We ran r²SCAN on the Mössbauer hyperfine parameters of 119Sn in Y$_3$RhSn$_3$ (C2/m) and found that its site-averaged isomer shift δ$_{IS}$ (CaSnO$_3$ or SnO$_2$ reference) is 1.81 mm/s.
We ran r²SCAN on the Mössbauer hyperfine parameters of 119Sn in SrNiSn$_3$ (Pmn2$_1$) and found that its site-averaged isomer shift δ$_{IS}$ (CaSnO$_3$ or SnO$_2$ reference) is 2.24 mm/s.
When the Mössbauer hyperfine parameters of 119Sn in Ca$_2$MgSn$_9$ (P4/mmm) is calculated with r²SCAN, the site-averaged isomer shift δ$_{IS}$ (CaSnO$_3$ or SnO$_2$ reference) is 2.65 mm/s.
We ran r²SCAN on the Mössbauer hyperfine parameters of 119Sn in BaRhPtSn$_2$ (P4/nmm) and found that its site-averaged isomer shift δ$_{IS}$ (CaSnO$_3$ or SnO$_2$ reference) is 1.81 mm/s.
When the Mössbauer hyperfine parameters of 119Sn in Y$_2$Pt$_4$GaSn$_3$ (P$\bar{4}$m2) is calculated with r²SCAN, the site-averaged isomer shift δ$_{IS}$ (CaSnO$_3$ or SnO$_2$ reference) is 1.45 mm/s.
When the Mössbauer hyperfine parameters of 119Sn in CdSn$_3$I$_6$Br$_2$ (C2/m) is calculated with r2SCAN+rVV10, the site-averaged isomer shift δ$_{IS}$ (CaSnO$_3$ or SnO$_2$ reference) is 4.06 mm/s.
When the 119Sn Mössbauer spectrum of La6SnGe2 (Immm) is calculated with r²SCAN, the site-averaged isomer shift δ$_{IS}$ (CaSnO$_3$ or SnO$_2$ reference) is 1.87 mm/s.
When the 119Sn Mössbauer spectrum of MgSn (Amm2) is calculated with r²SCAN, the site-averaged isomer shift δ$_{IS}$ (CaSnO$_3$ or SnO$_2$ reference) is 2.55 mm/s.
We ran r²SCAN on the Mössbauer hyperfine parameters of 119Sn in Ca$_2$Ni$_3$Sn$_5$ (Ibam) and found that its site-averaged isomer shift δ$_{IS}$ (CaSnO$_3$ or SnO$_2$ reference) is 1.93 mm/s.
We ran r²SCAN on the Mössbauer hyperfine parameters of 119Sn in Ce$_3$Pb$_4$Sn$_3$ (Cmmm) and found that its site-averaged isomer shift δ$_{IS}$ (CaSnO$_3$ or SnO$_2$ reference) is 2.30 mm/s.
We ran r²SCAN on the Mössbauer hyperfine parameters of 119Sn in LaCe$_2$PbSn$_6$ (Cmmm) and found that its site-averaged isomer shift δ$_{IS}$ (CaSnO$_3$ or SnO$_2$ reference) is 2.31 mm/s.
When the Mössbauer hyperfine parameters of 119Sn in Y$_3$Ir$_4$Sn$_4$ (Immm) is calculated with r²SCAN, the site-averaged isomer shift δ$_{IS}$ (CaSnO$_3$ or SnO$_2$ reference) is 1.60 mm/s.
We ran r²SCAN on the 119Sn Mössbauer spectrum of La2AuSn2 (C2/m) and found that its site-averaged isomer shift δ$_{IS}$ (CaSnO$_3$ or SnO$_2$ reference) is 1.89 mm/s.
We ran r²SCAN on the 119Sn Mössbauer spectrum of Ba2AgZn3Sn4 (P-4m2) and found that its site-averaged isomer shift δ$_{IS}$ (CaSnO$_3$ or SnO$_2$ reference) is 2.10 mm/s.
When the Mössbauer hyperfine parameters of 119Sn in Co$_2$Sn$_3$S$_3$ (R$\bar{3}$) is calculated with r²SCAN, the site-averaged isomer shift δ$_{IS}$ (CaSnO$_3$ or SnO$_2$ reference) is 2.31 mm/s.
When the 119Sn Mössbauer spectrum of Nb4Mo2Sn3C3 (C2/c) is calculated with r²SCAN, the site-averaged isomer shift δ$_{IS}$ (CaSnO$_3$ or SnO$_2$ reference) is 1.94 mm/s.